Computed values

Calculations on the 121Sb Mössbauer spectrum of TiGeSb [P4/nmm] with DFT (r2SCAN) yield a Sb IS vs. InSb of -0.05 mm/s, a Sb Mössbauer quadrupole coupling constant e²qQ of -3.25 mm/s, an EFG tensor eigenvalue V_zz for Sb of 7.41 ×10²¹ V/m² and an asymmetry parameter η of the Sb EFG tensor of 0.00.
Measurements on ZnSiAs2 (I-42d) find a band gap of 1.74 eV. Calculations on chalcopyrite zinc silicon arsenide with hybrid DFT (HSE06) yield a calculated band gap E_g of 1.8 eV.
With r²SCAN+rVV10 with HSE06 band edges, we obtain for F-43m BeSe(110) on F-43m ZnS(110) a VBO (BeSe − ZnS) of 0.405 eV and a CBO (BeSe − ZnS) of 0.337 eV.
With DFT (LDA), we obtain for hexagonal PdSn [P63/mmc] (lattice fixed to that of AuSn) a density of states within about 0.2 eV of the Fermi energy of 0.504 states/eV per atom and an average v_F of 8.092 10⁵ m/s.